Computed values

orthorhombic MgTi2O5(110)/hexagonal AlN(11-20) stack by r2SCAN+rVV10 -> work of separation 2.16 J m-2, smallest cross-interface atomic separation 1.81 Å, interface dipole Δ -0.68 eV
Ni2(SO4)3 [R-3] by r2SCAN+U -> distance to the convex hull 79 meV per atom, mass density 3.23 g/cm^3
Tl3HgSr4 [I4/mmm] by r2SCAN meta-GGA -> imaginary part of the interband dielectric function at 3 eV 4.4, imaginary part of the interband dielectric function at 5 eV 4.5
OsHgNaO4 [Cmcm] by r2SCAN+rVV10 shifted to the HSE06 gap -> refractive index in the long-wavelength limit 2.00, optical dielectric constant 4.01, optical constant n at 589 nm 2.14, long-wavelength refractive-index anisotropy 0.062, birefringence (λ = 589 nm) 0.116, direct absorption edge (α = 1 μm⁻¹) 2.07 eV